DFT results

At the r2SCAN level, TiRe5O18 in P-3m1, No. 164 shows a lowest principal plasma energy of 3.39 eV, an ω_p,mid/ω_p,max (principal values) of 1, a solar absorptance α_s (flat surface) of 50 %, a visible light transmission (VLT) at 10 nm film thickness of 92 %, a −ε_1/ε_2 at 633 nm of 0.00 and an optical reflectivity at a wavelength of 633 nm of 3 %. At the PBEsol level, PrAu3In2 in P63/mmc, No. 194 (wavelength: 633, thickness: 10) shows a lowest principal plasma energy of 2.60 eV, an ω_p,mid/ω_p,max (principal values) of 1, an optical reflectivity at a wavelength of 633 nm of 71 %, a −ε_1/ε_2 at 633 nm of 0.62, a CIELAB L* of 87 and a CIELAB red–green component of 0.00. According to r2SCAN+rVV10, Cs6InO3 in C2/m (wavelength: 555, thickness: 200) has a lowest principal plasma energy of 1.58 eV, an ω_p,mid/ω_p,max (principal values) of 0.90, a photon-energy span of the optically clear window above the lowest-lying plasmon mode of 2.50 eV, an optical reflectivity at a wavelength of 555 nm of 2 %, a −ε_1/ε_2 at 555 nm of 0.00 and a CIELAB L* of 21. At the r2SCAN level, RbNaMgSb in P4/nmm shows a lowest principal plasma energy of 0.19 eV, an ω_p,mid/ω_p,max (principal values) of 1, a solar absorptance α_s (flat surface) of 71 %, a −ε_1/ε_2 at 555 nm of 0.00 and an optical reflectivity at a wavelength of 555 nm of 24 %.